Simulation summary

Crystal & Space group & System & Functional & Longest O–X distance (X = first-shell neighbor) [Å] & Strain perpendicular to the (100) plane [%] \\
\hline
ordered Mg$_{0.5}$Zn$_{0.5}$O & Pmmn, #59 & +0.75% biaxial strain parallel to (100) & r²SCAN & 2.154 & -0.474 \\